Simulation summary

Formula & Symmetry & Functional & Result \\
\hline
Ta2O5 & I-4 & DFT-HSE06 & unit cell volume 956.9 Å³; number of atoms in the cell 70 \\
trigonal BHg$_{2}$Sc$_{6}$ & P$\bar{3}$m1 & DFT-r2SCAN & unit cell volume (9 atoms) 187.2 Å³ \\